{"formula": "CdHgSTe", "sg": "Pmm2", "xc": "Stillinger-Weber (force field)", "unit cell volume (8 atoms) [Å³]": 232.1}
{"formula": "CdPd2Cu", "sg": "Fm-3m", "xc": "DFT-PBEsol", "conventional cell volume [Å³]": 236.2, "number of formula units Z": 4}
{"formula": "YBi3O6", "sg": "I-42m", "xc": "r2SCAN+U", "conventional cell volume [Å³]": 1356, "number of atoms in the cell": 80}
{"formula": "wurtzite AlSb", "sg": "P63mc", "xc": "AM05", "unit cell volume [Å³]": 117.9, "number of formula units Z": 2}
{"formula": "Rb2LiPSe4", "sg": "Fddd", "xc": "r2SCAN+rVV10", "cell volume V [Å³]": 1954, "number of formula units Z": 8, "volume per atom [Å³]": 30.53}
{"formula": "TiWAl", "sg": "Fmm2", "xc": "DFT-PBEsol", "unit-cell volume (36 atoms) [Å³]": 563.2, "volume per atom [Å³]": 15.64}
{"formula": "BaPbHf2O6", "sg": "P4/mmm", "xc": "DFT-r2SCAN", "volume of the conventional unit cell [Å³]": 142.0, "number of formula units Z": 1, "volume per atom [Å³]": 14.20}
{"formula": "Ru4CoNi3", "sg": "Imm2", "xc": "DFT-r2SCAN", "unit-cell volume [Å³]": 195.3, "number of formula units Z": 2, "volume per atom [Å³]": 12.21}
{"formula": "Na2PdSe2", "sg": "Immm", "xc": "DFT-r2SCAN", "unit cell volume (Z = 2) [Å³]": 222.8}
{"formula": "Li3AgMg2C4O12", "sg": "P1", "xc": "SevenNet-l3i5 (machine-learned potential)", "conventional cell volume (Z = 1) [Å³]": 234.5}
{"formula": "YZrGe", "sg": "P4/nmm", "xc": "r2SCAN+SOC", "conventional cell volume [Å³]": 139.3, "number of atoms in the cell": 6, "volume per atom [Å³]": 23.22}
{"formula": "Ta2NbN3", "sg": "P-6", "xc": "SevenNet-l3i5 (machine-learned potential)", "volume of the conventional unit cell [Å³]": 70.30, "number of atoms in the cell": 6}